MEAM (force field) gives the Ti-Pt compound Ti3Pt5 (P4/mmm) a unit cell volume of 125.6 Å³ and a number of atoms in the cell of 8. r²SCAN+D3(BJ) gives AgHgLa4MgSn (Pmmm) a cell volume (8 atoms) of 234.5 Å³. PBEsol predicts that Al5As2Ga2InP6 (P1) has a volume of the conventional unit cell of 344.4 Å³ and a number of formula units Z of 1. PET-OMat-S (machine-learned potential) gives S5Si6 (C2/m) a unit cell volume of 515.1 Å³ and a number of formula units Z of 2. MACE-MPA-0 (machine-learned potential) gives the Mg-Cd-Zn compound MgCdZn (Imma) a unit-cell volume of 236.3 Å³ and a number of formula units Z of 4. rev-vdW-DF2 predicts that MgGeBr4 (R-3m) has a conventional cell volume (hexagonal axes, Z = 3) of 506.2 Å³. r²SCAN+rVV10 predicts that NaZnAs (sodium zinc arsenide) (P4/nmm) has a cell volume of 119.1 Å³ and a number of atoms in the cell of 6. optB88-vdW predicts that Sr2CaRhS6 (P21/c) has a cell volume V of 458.2 Å³, a number of formula units Z of 2 and a volume per atom of 22.91 Å³. r2SCAN gives EuCoO2 (europium cobalt oxide) (P4/mmm) a unit cell volume (Z = 1) of 49.16 Å³ and a volume per atom of 12.29 Å³. PET-OMat-S (machine-learned potential) gives the Sr-Ni-Zn compound SrNi2Zn3 (P6/mmm) a cell volume of 101.4 Å³ and a number of formula units Z of 1. TPSS gives rubidium hexafluoronickelate(IV) (Rb2NiF6) (Fm-3m) a unit cell volume of 635.8 Å³, a number of formula units Z of 4 and a volume per atom of 17.66 Å³. r²SCAN+U gives YCuO2 (P-6m2) a volume of the conventional unit cell of 60.04 Å³ and a number of atoms in the cell of 4. r²SCAN+U predicts that LiNiMnO4 (lithium nickel manganese oxide) (Imma) has a unit-cell volume (28 atoms) of 268.0 Å³ and a volume per atom of 9.570 Å³. PBE gives caesium hexachlorotantalate (CsTaCl6) (R-3) a cell volume (hexagonal axes, 24 atoms) of 812.6 Å³. PBEsol gives CGe5Si2 (P-42m) a unit-cell volume (Z = 1) of 151.9 Å³. LDA gives the Ru-Rh compound Ru2Rh (C2/c) a unit-cell volume of 157.6 Å³, a number of formula units Z of 4 and a volume per atom of 13.13 Å³. r2SCAN predicts that the Y-Pd-In compound Y2PdIn3 (Pmm2) has a unit cell volume (6 atoms) of 143.5 Å³ and a volume per atom of 23.92 Å³. r2SCAN gives MgAgF4 (magnesium silver fluoride) (I4/mcm) a cell volume (24 atoms) of 278.4 Å³. vdW-DF-C09 predicts that tantalum monophosphide (TaP) (P-6m2) has a cell volume V (Z = 1) of 31.26 Å³. r2SCAN gives TiVC2 (R-3m) a cell volume V (hexagonal axes, Z = 6) of 227.8 Å³ and a volume per atom of 9.490 Å³. RPBE predicts that B11Ba4FO20 (Cmc2_1) (remark: it relaxed far from the starting structure) has a unit cell volume of 1895 Å³, a number of formula units Z of 4 and a volume per atom of 13.16 Å³. rSCAN predicts that hexagonal close-packed titanium has a unit cell volume (2 atoms) of 34.33 Å³. r²SCAN+U predicts that As2FeGaO8 (C2/m) has a cell volume V (24 atoms) of 273.8 Å³ and a volume per atom of 11.41 Å³. PBE+U gives Fe2O7Si2 (C2/c) a cell volume V (Z = 4) of 521.4 Å³ and a volume per atom of 11.85 Å³. r2SCAN gives MgPb2ZnTe4 (magnesium lead zinc telluride) (P3m1) a unit cell volume (8 atoms) of 305.6 Å³. rVV10 gives PtWSe4 (platinum tungsten selenide) (C2/m) a unit cell volume of 280.9 Å³ and a number of atoms in the cell of 12. r²SCANh gives SrY2S4 (Pnma) a unit cell volume (28 atoms) of 688.0 Å³. r²SCAN+U predicts that FeLaO6SnSr (Pc) has a conventional cell volume (20 atoms) of 256.0 Å³. r²SCAN+rVV10 gives SnMoO3 (tin molybdenum oxide) (P2_1/c) a unit cell volume of 1129 Å³ and a number of atoms in the cell of 80. PBEsol gives Na2PdCrF7 (sodium palladium chromium fluoride) (Imma) a unit-cell volume of 577.7 Å³ and a number of formula units Z of 4. PBEsol gives CuNiO2 (copper nickel oxide) (I4_122) a conventional cell volume of 161.8 Å³, a number of atoms in the cell of 16 and a volume per atom of 10.11 Å³. r²SCAN+rVV10 gives Si3As4O12 (C2) a unit cell volume (38 atoms) of 547.6 Å³.